Computed values

Zr3TaC3N (R3m) was studied in DFT (r2SCAN), where its magnetic moment equals 0.00 μB per formula unit.

Ti2AlB2 (Cmmm) was studied in DFT (r2SCAN), where its magnetic moment equals 0.00 μB per formula unit.

Ca10(AsO4)6(O2) (P1) was studied in r²SCAN+rVV10, where its magnetic moment equals 0.00 μB per formula unit.

Within r²SCAN+U, MnFeGaO4 (Imma) is found to have a magnetic moment of 0.00 μB per formula unit.